vdW-DF-cx run on SnS (P2₁/m, #11) finished: total magnetic moment per formula unit = 0.00 μB